Computed values

r2SCAN+U predicts that TiV3O9 (titanium vanadium oxide) (space group Cc, No. 9) has a compression modulus of 41 GPa.